{"compound": "HgZnF3", "space_group": "P-31m", "method": "r2SCAN, with polar phonons by Feynman's polaron", "electron large-polaron effective mass [m₀]": 0.810}
{"compound": "rhombohedral GaMgF3", "space_group": "R3m", "method": "r2SCAN, with polar phonons by Feynman's polaron", "electron large-polaron effective mass [m₀]": 1.305}
{"compound": "trigonal Zn5Sb2Br4", "space_group": "P31m", "method": "r2SCAN+rVV10, with polar phonons by Feynman's polaron", "electron large-polaron effective mass [m₀]": 0.214, "phonon-renormalized hole mass (Fröhlich polaron) [m₀]": 0.960}
{"compound": "rhombohedral HgNaF3", "space_group": "R3c", "method": "r2SCAN, with polar phonons by Feynman's polaron", "electron large-polaron effective mass [m₀]": 0.954}